Simulation summary

| Crystal | Case | Theory | Surface electron affinity [eV] |
|---|---|---|---|
| (10-10) hexagonal LiIO₃ surface | 9.4 Å thick | GGA-PBEsol | 2.7 |